Computed values

crystal & space group & functional & mean distance from In to its 6 nearest neighbours [Å] & mean distance from Ga to its 6 nearest neighbours [Å] \\
\hline
InGaSb$_2$Se$_2$Te$_4$ & Pm & rVV10 & 2.993 & 2.934 \\